{"compound": "Hf2Bi", "space_group": "C2/m", "method": "r²SCAN", "volume [Å³/atom]": 23.5}
{"compound": "ordered Cd0.875Zn0.125Te", "space_group": "No. 216", "system": "neutral missing Te atom, in the tellurium-rich limit, 16e position at fractional coordinates 0.87, 0.87, 0.87", "method": "r²SCAN+rVV10", "formation energy [eV]": 2.66}
{"compound": "Hf3Pd4", "space_group": "R-3", "method": "r²SCAN", "elastic constant (C15) [GPa]": 10.0}
{"compound": "La2Ni9In", "space_group": "No. 65", "method": "r²SCAN", "elastic constant (C11) [GPa]": 199, "elastic constant (C12) [GPa]": 104, "elastic constant (C13) [GPa]": 98.7, "elastic constant (C22) [GPa]": 210, "elastic constant (C23) [GPa]": 80.2, "elastic constant (C33) [GPa]": 243}
{"compound": "Li7OF5", "space_group": "No. 63", "method": "HSE", "calculated band gap [eV]": 6.28}
{"compound": "In0.5625Ga0.4375As/In0.6875Ga0.3125As0.5P0.5 on InP(001)", "method": "HSE06+SOC", "electron barrier from the first layer into the second [eV]": 0.165, "hole barrier from the first layer into the second [eV]": 0.180, "calculated first layer's gap [eV]": 0.601, "calculated second layer's gap [eV]": 0.945}
{"compound": "K2TiO3", "space_group": "No. 63", "system": "electrons", "method": "HSE06+SOC", "Seebeck coefficient at 900 K (doping 1e+18 per cm³) [μV/K]": -741, "Seebeck coefficient at 900 K (doping 1e+19 per cm³) [μV/K]": -543, "Seebeck coefficient at 900 K (doping 1e+20 per cm³) [μV/K]": -346, "Seebeck coefficient at 900 K (doping 1e+21 per cm³) [μV/K]": -158}
{"compound": "Hf6MnTe2", "space_group": "P-62m", "method": "r²SCAN", "mean spins with what they induce (Mn) [μB]": 2.16}
{"compound": "MoCu", "space_group": "No. 51", "method": "TM", "density of states within about 0.2 eV of the Fermi level [states/eV per atom]": 0.711, "mean Fermi velocity [10⁵ m/s]": 4.104}
{"compound": "Na3H2At", "space_group": "No. 139", "method": "r²SCAN", "volume [Å³/atom]": 21.1}
{"compound": "Rh3CuAl4", "space_group": "No. 47", "method": "r²SCAN", "mean Bader basin volume (Rh) [Å³]": 22.2, "mean Bader basin volume (Cu) [Å³]": 16.5, "mean Bader basin volume (Al) [Å³]": 5.6}
{"compound": "K3Ta(O2)4", "space_group": "No. 121", "method": "a calculation of effective masses (r²SCAN on HSE06's structure, without spin-orbit coupling)", "distance from the electrons' edge to the other spin's [eV]": 0.00, "electrons' distance to the next band at their edge [eV]": 0.08, "holes' least distance to the next band, among the states near their edge [eV]": 0.09, "hole mass in the lightest direction [mₑ]": 4.08, "hole mass in the heaviest direction [mₑ]": 36.64, "distance from the holes' edge to the other spin's [eV]": 0.00}
{"compound": "Ag2IF·H2O", "space_group": "No. 4", "method": "r²SCAN+SOC", "undoped carriers of each sign (900 K) [per cm³]": 7.8e+15}
{"compound": "AgF3", "space_group": "No. 62", "method": "r²SCAN", "mean phonon frequency (Ag) [cm-1]": 207, "mean phonon frequency (F) [cm-1]": 251}
{"compound": "HfCoB3", "space_group": "Cmcm", "method": "r²SCAN", "electrons per atom (filled shells, Hf 5d)": 3.1, "band centre from the Fermi level (filled shells, Hf 5d) [eV]": -4.38, "electrons per atom (filled shells, Co 3d)": 7.8, "band centre from the Fermi level (filled shells, Co 3d) [eV]": -2.09, "electrons per atom (filled shells, B 2p)": 2.5, "band centre from the Fermi level (filled shells, B 2p) [eV]": -5.03}
{"compound": "NbAsP", "space_group": "P2/c", "system": "2 + 2 superlattice", "method": "PET-MAD-S 1.6 (machine-learned potential)", "shear modulus (Hill average) [GPa]": 76.04, "Young's modulus (Hill average) [GPa]": 187.3, "Poisson's ratio (Hill average)": 0.232, "longitudinal speed of sound in a polycrystal [km/s]": 5.845, "transverse speed of sound in a polycrystal [km/s]": 3.454, "elastic Debye temperature [K]": 440.8}